Simulation summary

| Formula | Symmetry | Case | Theory | Remark | Result |
|---|---|---|---|---|---|
| monoclinic Ba3In2(PO4)4 | P21/c | - | r2SCAN | - | rms displacement along one axis at 298 K (Ba) 0.098 Å; rms displacement along one axis at 298 K (In) 0.074 Å; rms displacement along one axis at 298 K (P) 0.077 Å; rms displacement along one axis at 298 K (O) 0.105 Å |
| Rb2S3 | Cmc21 | - | r²SCAN+SOC | - | undoped Seebeck coefficient (900 K) -860 μV/K |
| CaFe2As2 | I4/mmm | - | r2SCAN | - | mean Bader charge (Ca) 1.46 e; mean Bader charge (Fe) 0.46 e; mean Bader charge (As) -1.20 e |
| tetragonal ScZr2Zn intermetallic | P4mm | - | r2SCAN | - | magnetisation 0.071 T; spin polarisation at Fermi level -13 % |
| LaLu2AlO6 | Pmn21 | (110) surface, 9.3 Å film | PBEsol | - | calculated band gap 2.48 eV |
| rhombohedral Hf6Al7 intermetallic | R-3m | - | r2SCAN | - | shear modulus 97.2 GPa; Young's modulus 232 GPa; Poisson ratio 0.19; density 8.86 g/cm³; hydrostatic bulk modulus 125 GPa; universal anisotropy index 0.03 |
| beta-GaS | - | point defect H_i | r²SCAN+rVV10 with HSE06 band edges | - | emission width at 300 K (electron capture at charge 0) 0.34 eV |
| hexagonal La3MgBi5 intermetallic | P63/mcm | - | r²SCAN+rVV10 | without LO-TO splitting | highest zone-center phonon frequency 233 cm⁻¹ |
| tetragonal Ta2RhRu intermetallic | P4/mmm | on the lattice of Ta2RhCo | LDA | - | density of states within about 0.2 eV of the Fermi level 0.859 states/eV per atom; mean Fermi velocity 4.702 10⁵ m/s |
| orthorhombic calcium zinc aluminum silicide (CaZn2AlSi) | Imm2 | - | r2SCAN | - | resistivity at 300 K 12.0 μΩ cm |
| Sr2CuCl6 | P21/c | - | r²SCAN+U+rVV10 | - | mean spins with what they induce (Cu) 1 μB |
| NaAlF4 | Cmcm | (001) surface, ending in half a plane of F over NaAlF, from the bulk band edges | HSE06 | - | surface ionization energy 10.94 eV |
| Sr6Ca2N4Se | R3m | - | r2SCAN | - | mean electron effective mass 1.29 electron masses |
| triclinic C13H10CuN2O6 | P-1 | - | r²SCAN+rVV10 | - | net magnetic moment 0.03 μB per atom |
| orthorhombic Pd6AuCu2Sn3 intermetallic | Pmmm | -0.75% biaxial strain in the (010) plane | PBEsol | - | lowest optical phonon at the zone centre (negative if imaginary) 58.44 cm⁻¹ |
| cubic Co2RuSn intermetallic | Fm-3m | - | r²SCAN+rVV10 | - | formation energy 0.10 eV per atom |